Computed values

1. hexagonal zinc telluride in P6_3mc, no. 186: MACE-MPA-0+D3(BJ) (machine-learned potential) cell volume (4 atoms) 114.8 Å³
2. Y7InCr8Te8O48 in P-1, no. 2: r2SCAN+U volume of the unit cell (72 atoms) 876.2 Å³
3. ZrTi3CrMn3Fe4 in R3m, no. 160: DFT-r2SCAN unit cell volume (hexagonal axes, 36 atoms) 503.3 Å³
4. Nb5Co in Cmmm, no. 65: DFT-r2SCAN cell volume V (12 atoms) 202.2 Å³, volume per atom 16.85 Å³
5. Ag2HgTiO4 in P2/c, no. 13: DFT-HSE06 volume of the unit cell (Z = 2) 237.0 Å³
6. La2PtAs in I4_1/amd, no. 141: DFT-r2SCAN unit-cell volume 458.4 Å³, number of atoms in the cell 16
7. Sr6S5Se in C2/m, no. 12: SCAN+rVV10 conventional cell volume (Z = 2) 667.4 Å³
8. LiHo4Al3 in I4/mmm, no. 139: DFT-r2SCAN volume of the unit cell (Z = 2) 370.1 Å³, volume per atom 23.13 Å³
9. YMgSn in I4/mmm: DFT-r2SCAN unit cell volume (Z = 4) 307.0 Å³, volume per atom 25.58 Å³
10. Ga4As3P in P-43m, no. 215: PBEsol+D3(BJ) unit-cell volume (8 atoms) 174.4 Å³
11. Fe2RhO in P3m1, no. 156: DFT-r2SCAN cell volume (4 atoms) 48.72 Å³
12. Cu3In3Sn2 in P4mm: DFT-r2SCAN cell volume V (8 atoms) 159.7 Å³, volume per atom 19.97 Å³
13. Ta3TiRh4 in I4/mmm, no. 139: DFT-r2SCAN unit cell volume (Z = 2) 246.8 Å³, volume per atom 15.42 Å³
14. LiAgTe in I4/mmm, no. 139: r2SCAN+rVV10 volume of the conventional unit cell 775.9 Å³, number of atoms in the cell 24
15. AgAlCl4 in P-42c: PET-OMat-S (machine-learned potential) cell volume V 384.4 Å³, number of atoms in the cell 12, volume per atom 32.03 Å³
16. RuCo4Si5 in Cmmm, no. 65: DFT-PBEsol volume of the conventional unit cell 217.5 Å³, number of formula units Z 2, volume per atom 10.87 Å³
17. MgFe5O8 in F-43m, no. 216: r2SCAN+U conventional cell volume 610.4 Å³, number of formula units Z 4
18. Zn6SnGe in Pmm2, no. 25: PET-OMAD-S (machine-learned potential) volume of the conventional unit cell 133.4 Å³, number of atoms in the cell 8
19. InGaAl2N4 in Pm: PET-OMAD-S (machine-learned potential) unit cell volume 94.61 Å³, number of formula units Z 1
20. PbSnO3 (lead metastannate) in P4mm, no. 99: r2SCAN+rVV10 volume of the unit cell 68.24 Å³, number of formula units Z 1
21. Cs2Tl3Cl5 in C2/m: DFT-PBEsol volume of the conventional unit cell 712.3 Å³, number of formula units Z 2
22. Ti5Ta in P-62m, no. 189: EAM (force field) cell volume V 106.7 Å³, number of formula units Z 1
23. tetragonal platinum monosulfide: TM volume of the conventional unit cell 73.61 Å³, number of atoms in the cell 4
24. Lu7InNb8O31 in P1: DFT-r2SCAN cell volume 569.2 Å³, number of formula units Z 1, volume per atom 12.11 Å³
25. Ta2Re in I4/mmm, no. 139: DFT-r2SCAN unit-cell volume 100.5 Å³, number of atoms in the cell 6
26. Ti2GaSi3 in Amm2: PET-OMAD-S (machine-learned potential) unit cell volume 171.4 Å³, number of atoms in the cell 12
27. CsAlS2 in P-43m, no. 215: DFT-r2SCAN cell volume 598.7 Å³, number of formula units Z 4, volume per atom 37.42 Å³
28. TiNiPt5 in P4/mmm, no. 123: EAM (force field) unit cell volume (7 atoms) 106.5 Å³
29. Rb3ThBr7 in Cm, no. 8: r2SCAN+rVV10 volume of the conventional unit cell 858.9 Å³, number of formula units Z 2
30. InGaSe3 in P-3m1, no. 164: optB86b-vdW unit cell volume 259.9 Å³, number of formula units Z 2
31. Sc6CoAl3 in P2_1/m, no. 11: DFT-r2SCAN cell volume V (Z = 2) 394.4 Å³, volume per atom 19.72 Å³
32. CsCl-type ErAu: DFT-r2SCAN unit cell volume 44.26 Å³, number of formula units Z 1